With r2SCAN+rVV10, we obtain for NiSb2Se4 (C2/m) a bulk over shear modulus of 2.18, a longitudinal sound speed of 2.83 km/s, a transverse sound speed of 1.51 km/s, a mean sound speed of 1.69 km/s, a Debye temperature of 172 K and a minimum lattice thermal conductivity of 0.38 W/(m K).
Calculations on hexagonal titanium palladium germanide (TiPdGe) (P-62m) with r2SCAN (remark: metallic, and in good metals electrons carry most of the heat) yield a bulk over shear modulus of 2.47, a longitudinal sound speed of 5.57 km/s, a transverse sound speed of 2.86 km/s, a mean sound speed of 3.20 km/s, a Debye temperature of 382 K and a minimum lattice thermal conductivity of 1.0 W/(m K).
With r2SCAN, we obtain for monoclinic Pt3Bi4 intermetallic (C2/m) (remark: metallic, and in good metals electrons carry most of the heat) a bulk over shear modulus of 2.92, a longitudinal sound speed of 2.97 km/s, a transverse sound speed of 1.44 km/s, a mean sound speed of 1.62 km/s, a Debye temperature of 165 K and a minimum lattice thermal conductivity of 0.38 W/(m K).
With r2SCAN, we obtain for tetragonal yttrium scandium gallium oxide (Y2ScGaO) (P4/mmm) (remark: metallic, and in good metals electrons carry most of the heat) a bulk over shear modulus of 1.70, a longitudinal sound speed of 5.66 km/s, a transverse sound speed of 3.25 km/s, a mean sound speed of 3.61 km/s, a Debye temperature of 401 K and a minimum lattice thermal conductivity of 0.94 W/(m K).
Calculations on tetragonal Sc4MgAu5 intermetallic (P4/mmm) with r2SCAN (remark: metallic, and in good metals electrons carry most of the heat) yield a bulk over shear modulus of 2.68, a longitudinal sound speed of 3.93 km/s, a transverse sound speed of 1.96 km/s, a mean sound speed of 2.20 km/s, a Debye temperature of 245 K and a minimum lattice thermal conductivity of 0.61 W/(m K).
Calculations on Ag2SbAsSe4 (Imma) with r2SCAN (remark: metallic, and in good metals electrons carry most of the heat) yield a bulk over shear modulus of 2.82, a longitudinal sound speed of 3.84 km/s, a transverse sound speed of 1.89 km/s, a mean sound speed of 2.12 km/s, a Debye temperature of 223 K and a minimum lattice thermal conductivity of 0.53 W/(m K).
With r2SCAN, we obtain for monoclinic Ba3Si4P6 (P21/m) a bulk over shear modulus of 1.60, a longitudinal sound speed of 5.22 km/s, a transverse sound speed of 3.04 km/s, a mean sound speed of 3.38 km/s, a Debye temperature of 347 K and a minimum lattice thermal conductivity of 0.75 W/(m K).
Calculations on monoclinic scandium manganese silicide (Sc3MnSi3) (C2/m) with r2SCAN (remark: metallic, and in good metals electrons carry most of the heat) yield a bulk over shear modulus of 1.37, a longitudinal sound speed of 7.34 km/s, a transverse sound speed of 4.46 km/s, a mean sound speed of 4.93 km/s, a Debye temperature of 566 K and a minimum lattice thermal conductivity of 1.3 W/(m K).